Within r2SCAN+U, rhombohedral CoCdF6 (R-3, #148) is found to have a bulk modulus K of 34 GPa. Within PBEsol, hexagonal TiHf2N (P6_3/mmc, #194) is found to have a bulk modulus K of 156 GPa. Within r2SCAN+rVV10, YSc2Te3 (P63/mmc) is found to have a bulk modulus K of 67 GPa. tetragonal AlGa2Ag3S6 (I-4, #82) was studied in PET-OMat-S+D3(BJ) (machine-learned potential), where its bulk modulus K equals 69 GPa. Within r2SCAN, orthorhombic AlRh2Ca2 (Immm, #71) is found to have a bulk modulus K of 80 GPa. Within r2SCAN+rVV10, orthorhombic RbSb (P2_12_12_1, #19) is found to have a bulk modulus K of 15 GPa. Within r2SCAN, monoclinic ZnIr2Y2 (C2/c, #15) is found to have a bulk modulus K of 115 GPa. rhombohedral SrRaNI (R-3m, #166) was studied in r2SCAN+rVV10, where its bulk modulus K equals 42 GPa. Within r2SCAN, monoclinic CeCaRb2O4 (P2/m, #10) is found to have a bulk modulus K of 75 GPa. trigonal ZnAu6La2 (P-3m1, #164) was studied in PBEsol, where its bulk modulus K equals 106 GPa. K2TeSe2 (Cmc21) was studied in r2SCAN+rVV10, where its bulk modulus K equals 20 GPa. Within r2SCAN, hexagonal SrCO3 (P6_3/m, #176) is found to have a bulk modulus K of 20 GPa. In the lab, SrCO3 (strontianite (aragonite type), Pnma) shows a bulk modulus of 59 GPa (single crystal, 298 K, adiabatic, from single-crystal stiffnesses, Brillouin spectroscopy).